DFT results

DFT (PBEsol) gives BaTiTe3 (P3m1) a unit cell volume (Z = 1) of 161.8 Å³.